PBEsol gives Nb2LiNaO6 (R3) a volume of the conventional unit cell (hexagonal axes) of 341.3 Å³ and a number of formula units Z of 3.

r2SCAN gives Co17Zr2 (R-3m) a cell volume (hexagonal axes, Z = 3) of 686.9 Å³ and a volume per atom of 12.05 Å³.

rVV10 gives C7H3F2N (P21/m) a volume of the unit cell (Z = 2) of 292.5 Å³.

r2SCAN+rVV10 gives MgAl2Se4 (R-3m) a cell volume (hexagonal axes) of 503.1 Å³ and a number of formula units Z of 3.

r2SCAN+rVV10 predicts that InScTe2 (R-3m) has a conventional cell volume (hexagonal axes) of 361.3 Å³, a number of formula units Z of 3 and a volume per atom of 30.11 Å³.

PBEsol gives In2Cd2Zn3S8 (F222) a volume of the conventional unit cell of 1353 Å³, a number of atoms in the cell of 60 and a volume per atom of 22.55 Å³.

r2SCAN+rVV10 gives Sn3In2F8 (C2/c) a volume of the conventional unit cell (Z = 4) of 1138 Å³ and a volume per atom of 21.89 Å³.

PBE+D3(BJ) gives InBNSb (P3m1) a unit cell volume (4 atoms) of 69.96 Å³.

LDA predicts that AlTiSc2N (P4/mmm) has a unit-cell volume (5 atoms) of 75.80 Å³.

MACE-MPA-0 (machine-learned potential) gives TiTa2Fe3 (P4/mmm) a unit cell volume (6 atoms) of 83.12 Å³.

PET-OMat-S (machine-learned potential) predicts that PdCo2B (Cmcm) has a unit cell volume of 168.8 Å³ and a number of atoms in the cell of 16.

SevenNet-0 (machine-learned potential) predicts that Ru5Ir (Cmmm) has a cell volume of 168.7 Å³, a number of formula units Z of 2 and a volume per atom of 14.06 Å³.

r2SCAN predicts that Zn4GeSTe4 (I4mm) has a unit cell volume (20 atoms) of 478.4 Å³ and a volume per atom of 23.92 Å³.

MACE-MPA-0 (machine-learned potential) gives Cu4NiS5 (I-4) a unit cell volume (20 atoms) of 353.4 Å³.

r2SCAN predicts that Np3P4 (I-43d) has a unit cell volume (28 atoms) of 573.2 Å³.

PET-OMAD-S (machine-learned potential) predicts that Zr4AlB7 (P-6m2) has a unit-cell volume (12 atoms) of 132.0 Å³ and a volume per atom of 11.00 Å³.